Rb₂DyTmSe₄ [P2/m, No. 10] by r2SCAN+rVV10 -> minimum Tm–Se interatomic distance 2.84 angstrom, minimum Dy–Se interatomic distance 2.87 angstrom, minimum Rb–Se interatomic distance 3.38 angstrom
C₈H₁₀Cl₂N₆Zn [C2/c, No. 15] by r2SCAN+rVV10 -> minimum N–H interatomic distance 1.01 angstrom, minimum C–H interatomic distance 1.08 angstrom, minimum C–N interatomic distance 1.32 angstrom, minimum Zn–N interatomic distance 2.02 angstrom, minimum Zn–Cl interatomic distance 2.24 angstrom
Pr₃InO [Pm3̄m, No. 221] by r2SCAN meta-GGA -> minimum Pr–O interatomic distance 2.51 angstrom, minimum Pr–In interatomic distance 3.55 angstrom
Rb4Ac3InO8 [R-3m] by r2SCAN meta-GGA -> minimum In–O interatomic distance 2.35 angstrom, minimum Ac–O interatomic distance 2.49 angstrom, minimum Rb–O interatomic distance 2.94 angstrom
LiTl₃U₂Se₆ [C2/m, No. 12] by r2SCAN+rVV10 -> minimum U–Se interatomic distance 2.82 angstrom, minimum Li–Se interatomic distance 2.87 angstrom, minimum Tl–Se interatomic distance 3.25 angstrom
RbNaMoF₆ [P3̄1c, No. 163] by r2SCAN+U -> minimum Mo–F interatomic distance 1.97 angstrom, minimum Na–F interatomic distance 2.31 angstrom, minimum Rb–F interatomic distance 2.81 angstrom
TaBe₃ [R3̄m, No. 166] by r2SCAN meta-GGA -> closest Be–Be contact distance 2.14 angstrom, minimum Ta–Be interatomic distance 2.58 angstrom
LaNiIrGa₂ [I4̄m2, No. 119] by r2SCAN meta-GGA -> minimum Ir–Ga interatomic distance 2.44 angstrom, minimum Ni–Ga interatomic distance 2.44 angstrom, minimum La–Ga interatomic distance 3.24 angstrom
CsRbI₂ [P4/mmm, No. 123] by r2SCAN+rVV10 -> minimum Rb–I interatomic distance 3.81 angstrom, minimum Cs–I interatomic distance 3.91 angstrom
ScZrPt6 [P4/mmm] by r2SCAN meta-GGA -> closest Pt–Pt contact distance 2.83 angstrom, minimum Sc–Pt interatomic distance 2.83 angstrom, minimum Zr–Pt interatomic distance 2.83 angstrom
Mg3IrGa [Pmmn] by r2SCAN meta-GGA -> minimum Ir–Ga interatomic distance 2.47 angstrom, minimum Mg–Ir interatomic distance 2.60 angstrom
C₁₀H₁₂CdN₁₀O₁₂ [P1̄, No. 2] by r2SCAN+rVV10 -> closest C–C contact distance 1.39 angstrom, minimum Cd–O interatomic distance 2.25 angstrom
Ta₂NiAs [Amm2, No. 38] by r2SCAN meta-GGA -> minimum Ni–As interatomic distance 2.27 angstrom, minimum Ta–Ni interatomic distance 2.58 angstrom
Sc6As3TeSe2 [C2/m] by r2SCAN meta-GGA -> minimum Sc–As interatomic distance 2.64 angstrom, minimum Sc–Se interatomic distance 2.80 angstrom, minimum Sc–Te interatomic distance 2.91 angstrom
La₂ScRhO₆ [P2₁/c, No. 14] by r2SCAN meta-GGA -> minimum Rh–O interatomic distance 2.05 angstrom, minimum Sc–O interatomic distance 2.07 angstrom, minimum La–O interatomic distance 2.41 angstrom
PbOs(PO₄)₂ [C2/m, No. 12] by r2SCAN meta-GGA -> minimum P–O interatomic distance 1.51 angstrom, minimum Os–O interatomic distance 1.95 angstrom, minimum Pb–O interatomic distance 2.61 angstrom